Calculated properties

[r2SCAN+D3(BJ)] C18H10Cl2P2O4 [No. 14]: unit cell volume (Z = 2) = 792.8 Å³
[DFT (r2SCAN)] Th2S5 [No. 60]: unit cell volume = 600.9 Å³, number of atoms in the cell = 28
[DFT (r2SCAN)] NaInTeSe [No. 24]: unit cell volume = 542.2 Å³, number of formula units Z = 4
[MACE-MPA-0 (machine-learned potential)] Hf3RhFe2Al3 [P-62m]: unit cell volume (9 atoms) = 144.0 Å³